| Crystal | Symmetry | System | Functional | Surface ionization energy [eV] | expt. |
|---|---|---|---|---|---|
| Si2BAs(112) surface | I-42d | top layer BAs, then Si, from the bulk band edges | HSE06 hybrid DFT | 5.29 | - |
| GeI3 | Pnma | (010) surface | r2SCAN+rVV10 | 6.47 | - |
| TiScO3(0001) surface | R-3 | top layer Sc, then 3 O, from the bulk band edges | r2SCAN+U | 5.58 | - |
| ordered Mg0.5Hg0.5S(11-20) surface | R3m | top layer MgHgS2, then MgHgS2, from the bulk band edges | HSE06 hybrid DFT | 6.31 | - |
| ordered Ga0.5Al0.5Sb(001) surface | I-42d | top layer a half-occupied layer of Sb, then GaAl, from the bulk band edges | r2SCAN+rVV10 | 4.93 | - |
| ordered Cd0.6Zn0.4S(100) surface | Imm2 | 7.9 Å film | HSE06 hybrid DFT | 6.64 | - |
| cubic indium monoarsenide(100) surface | F-43m | top layer a half-occupied layer of In, then As, from the bulk band edges | r2SCAN+rVV10 | 4.76 | InAs (F-43m): surface ionisation energy 5.31 eV (photothreshold) |
| CsBC3BrF9(110) surface | P213 | top layer F (out of CF), then a half-occupied layer of F, a half-occupied layer of F, a half-occupied layer of F, F, C (out of CF) and C, from the bulk band edges | HSE06 hybrid DFT | 8.58 | - |